Simulation summary

* ScFe in I4/mcm, no. 140: PBEsol bulk modulus B0 109 GPa
* Hg2ZnCdS4 in Pm, no. 6, 2 + 2 superlattice: PBEsol E_f -0.43 eV/atom
* YPt2Si in Pnma: r2SCAN Y 4d partial density of states at the Fermi level per eV per Y atom 0.49, Pt 5d partial density of states at the Fermi level per eV per Pt atom 0.17, Si 3p partial density of states at the Fermi level per eV per Si atom 0.28
* In(001)–α-In2Se3 monolayer (tetrahedral In down) interface: r²SCAN+rVV10 with HSE06 band edges (remark: this method failed a lab check: a barrier's change between two contacts, against spectra) n-type SBH 0.129 eV, p-type SBH 1.409 eV
* Sc6P5 in C2/m, no. 12: r2SCAN interband ε2 averaged over 800–2500 nm 12
* Ga5Al2SbAs6 in R3m, no. 160, +2% uniaxial strain along [11-20]: r2SCAN wavenumber of the lowest-lying optical phonon at the Brillouin zone centre (negative if imaginary) 33.37 1/cm
* Ag10Ge4O13 in P-1, no. 2: r2SCAN average Bader volume per Ag atom 18.5 Å^3, average Bader volume per Ge atom 7.8 Å^3, average Bader volume per O atom 13.2 Å^3
* Ba3Pt2Bi3 in Cmcm, no. 63: r²SCAN+rVV10 ρλ along the worst axis 56.0 ×10⁻¹⁶ Ω m²